Computed values

Y2NiRhGa4 (Amm2)
functional: DFT (r2SCAN)
interband ε2 (0.5 eV): 71
interband ε2 (0.75 eV): 31
interband ε2 (1 eV): 24
interband ε2 (1.25 eV): 21
interband ε2 (1.5 eV): 22
interband ε2 (2 eV): 21

Au₂CdY (Fm3̄m, cubic)
functional: DFT (r2SCAN)
interband ε2 (0.5 eV): 84
interband ε2 (0.75 eV): 49
interband ε2 (1 eV): 32
interband ε2 (1.25 eV): 18
interband ε2 (1.5 eV): 10
interband ε2 (2 eV): 5.6

ErNi2B2 (C2/c)
functional: DFT (r2SCAN)
interband ε2 (0.5 eV): 57
interband ε2 (0.75 eV): 43
interband ε2 (1 eV): 32
interband ε2 (1.25 eV): 21
interband ε2 (1.5 eV): 22
interband ε2 (2 eV): 15

AsSb₃ (R3̄m, rhombohedral)
functional: r2SCAN+rVV10
interband ε2 (3 eV): 2.2
interband ε2 (5 eV): 0.86